Simulation summary

We ran r²SCAN+rVV10 with HSE06 band edges on a lanthanum substitutional on strontium (La_Sr) in Sr2ZnSbP (space group No. 11) (2e site at (0.23, 0.25, 0.97), most favorable growth conditions for the defect) and found that its formation energy ΔEf with the Fermi level at the center of the bandgap is 0.51 eV.

When hydrogen in an interstitial position (H_i) in ZnBeGe2N4 (space group No. 82) (Δμ at the growth limit of lowest defect ΔHf) is calculated with r²SCAN with HSE06 band edges, the formation energy ΔEf with the Fermi level at the center of the bandgap is 1.49 eV.

When O on N's site in La5O2NS4 (space group C2/m) (in the growth that favours it most) is calculated with r²SCAN with HSE06 band edges (remark: further charges may be stable), the formation energy ΔEf with the Fermi level at the center of the bandgap is -0.78 eV.

We ran r²SCAN with HSE06 band edges on a magnesium substitutional on gallium (Mg_Ga) in AgHg2GaS4 (space group No. 121) (Δμ at the growth limit of lowest defect ΔHf) and found that its formation energy ΔEf with the Fermi level at the center of the bandgap is 0.68 eV.

When a magnesium substitutional on lithium (Mg_Li) in Li8N2Se (space group No. 109) (8b position, fractional coordinates 0, 0.15, 0.19, optimal growth conditions for forming the defect) is calculated with r²SCAN with HSE06 band edges (remark: further charges may be stable), the formation energy ΔEf with the Fermi level at the center of the bandgap is 0.44 eV.

When interstitial silicon (Si_i) in Cu2SiS3 (space group No. 36) (Δμ at the growth limit of lowest defect ΔHf) is calculated with r²SCAN with HSE06 band edges, the formation energy ΔEf with the Fermi level at the center of the bandgap is 3.36 eV.

When hydrogen in an interstitial position (H_i) in calcium selenogallate (CaGa2Se4) (space group No. 70) (Δμ at the growth limit of lowest defect ΔHf) is calculated with r²SCAN with HSE06 band edges, the formation energy ΔEf with the Fermi level at the center of the bandgap is 1.90 eV.

We ran r²SCAN+rVV10 with HSE06 band edges on a nitrogen substitutional on selenium (N_Se) in Cd2ZnTe2Se (space group No. 36) (Δμ at the growth limit of lowest defect ΔHf) and found that its formation energy ΔEf with the Fermi level at the center of the bandgap is 1.98 eV.

We ran r²SCAN with HSE06 band edges on Ba on K's site in KNaSmTaO5 (space group P4/nmm) (in the growth that favours it most) (remark: further charges may be stable) and found that its formation energy ΔEf with the Fermi level at the center of the bandgap is -0.46 eV.

We ran r²SCAN+rVV10 with HSE06 band edges on a nitrogen substitutional on sulfur (N_S) in MgCd3S4 (space group No. 215) (Δμ at the growth limit of lowest defect ΔHf) and found that its formation energy ΔEf with the Fermi level at the center of the bandgap is 2.82 eV.

We ran r²SCAN with HSE06 band edges on the aluminum vacancy (V_Al) in La3MgAlS7 (space group No. 173) (Δμ at the growth limit of lowest defect ΔHf) (remark: further charges may be stable) and found that its formation energy ΔEf with the Fermi level at the center of the bandgap is 2.21 eV.

We ran r²SCAN+rVV10 with HSE06 band edges on Si on Ga's site in CuGa2AsTe2 (space group I-4m2) (in the growth that favours it most) and found that its formation energy ΔEf with the Fermi level at the center of the bandgap is 0.83 eV.

We ran r²SCAN with HSE06 band edges on a fluorine substitutional on oxygen (F_O) in K2ZrGe2O7 (space group No. 15) (8f position, fractional coordinates 0.13, 0.06, 0.46, synthesis conditions most favouring the defect) and found that its formation energy ΔEf with the Fermi level at the center of the bandgap is 0.36 eV.

We ran r²SCAN+rVV10 with HSE06 band edges on Si on Al's site in Ba2CaAl2P4 (space group C2/m) (in the growth that favours it most) and found that its formation energy ΔEf with the Fermi level at the center of the bandgap is 0.54 eV.

When O vacancy in YScO2(O2) (space group Cm) (site 2a at 0.33 0 0.1, in equilibrium with the phases into which the crystal would decompose) is calculated with r²SCAN with HSE06 band edges, the formation energy ΔEf with the Fermi level at the center of the bandgap is 0.11 eV.

We ran r²SCAN with HSE06 band edges on tin on the silicon site (Sn_Si) in SrSnSi3O9 (space group No. 188) (Δμ at the growth limit of lowest defect ΔHf) and found that its formation energy ΔEf with the Fermi level at the center of the bandgap is 2.17 eV.

We ran r²SCAN+rVV10 with HSE06 band edges on Se on S's site in WMoSe2S2 (space group P-6m2) (in the growth that favours it most) and found that its formation energy ΔEf with the Fermi level at the center of the bandgap is -0.06 eV.

When a beryllium substitutional on boron (Be_B) in Al7BN8 (space group No. 8) (Δμ at the growth limit of lowest defect ΔHf) is calculated with r²SCAN with HSE06 band edges (remark: further charges may be stable), the formation energy ΔEf with the Fermi level at the center of the bandgap is -1.39 eV.

When N on O's site in Mg2GeO4 (space group Pnma) (site 4c at 0.41 0.25 0.29, in the growth that favours it most) is calculated with r²SCAN with HSE06 band edges, the formation energy ΔEf with the Fermi level at the center of the bandgap is 3.44 eV.

We ran r²SCAN with HSE06 band edges on the oxygen vacancy (V_O) in orthorhombic arsenic anhydride (4a site (0.1, 0.32, 0.54), in equilibrium with the host's decomposition products) and found that its formation energy ΔEf with the Fermi level at the center of the bandgap is 0.84 eV.

We ran r²SCAN with HSE06 band edges on sulfur on the selenium site (S_Se) in Cu2Al2Se3S (space group No. 5) (4c site (0.25, 0.73, 0.75), most favorable growth conditions for this defect) and found that its formation energy ΔEf with the Fermi level at the center of the bandgap is 0.06 eV.

When the antimony vacancy (V_Sb) in Hf2ZrPt4Sb4 (space group No. 121) (4e site at (0, 0, 0.27), most favorable growth conditions for the defect) is calculated with r²SCAN with HSE06 band edges, the formation energy ΔEf with the Fermi level at the center of the bandgap is 3.60 eV.

We ran r²SCAN with HSE06 band edges on interstitial sulfur (S_i) in 4H-zinc monosulfide (Δμ at the growth limit of lowest defect ΔHf) and found that its formation energy ΔEf with the Fermi level at the center of the bandgap is 2.26 eV.

When Si on Ga's site in Ba2GaGeN (space group P21/m) (in the growth that favours it most) is calculated with r²SCAN+rVV10 with HSE06 band edges (remark: further charges may be stable), the formation energy ΔEf with the Fermi level at the center of the bandgap is 1.59 eV.

When N on O's site in BaAg2MgV2O8 (space group P-3) (site 6g at 0.09 0.33 0.68, in equilibrium with the phases into which the crystal would decompose) is calculated with r²SCAN with HSE06 band edges, the formation energy ΔEf with the Fermi level at the center of the bandgap is 4.22 eV.

We ran r²SCAN with HSE06 band edges on O on F's site in K5Y2Si4O13F (space group P21/m) (in the growth that favours it most) (remark: further charges may be stable) and found that its formation energy ΔEf with the Fermi level at the center of the bandgap is 0.27 eV.

When magnesium on the silicon site (Mg_Si) in akimotoite (magnesium metasilicate) (Δμ at the growth limit of lowest defect ΔHf) is calculated with r²SCAN with HSE06 band edges (remark: further charges may be stable), the formation energy ΔEf with the Fermi level at the center of the bandgap is 0.22 eV.

When hydrogen in an interstitial position (H_i) in calcium metaphosphate (CaP2O6) (space group No. 9) (Δμ at the growth limit of lowest defect ΔHf) is calculated with r²SCAN with HSE06 band edges, the formation energy ΔEf with the Fermi level at the center of the bandgap is 1.50 eV.

When the selenium vacancy (V_Se) in Ag3AuSeS (space group No. 199) (Δμ at the growth limit of lowest defect ΔHf) is calculated with r²SCAN with HSE06 band edges, the formation energy ΔEf with the Fermi level at the center of the bandgap is 0.94 eV.

We ran r²SCAN+rVV10 with HSE06 band edges on indium on the magnesium site (In_Mg) in CuMgInTe3 (space group No. 8) (Δμ at the growth limit of lowest defect ΔHf) and found that its formation energy ΔEf with the Fermi level at the center of the bandgap is 0.13 eV.

When hydrogen in an interstitial position (H_i) in cubic perovskite strontium metasilicate (Δμ at the growth limit of lowest defect ΔHf) is calculated with r²SCAN with HSE06 band edges (remark: further charges may be stable), the formation energy ΔEf with the Fermi level at the center of the bandgap is 1.90 eV.

We ran r²SCAN with HSE06 band edges on Zr on Sc's site in Sc(TeO3)F (space group Pnna) (site 4c at 0.25 0 0.18, in the growth that favours it most) and found that its formation energy ΔEf with the Fermi level at the center of the bandgap is 0.30 eV.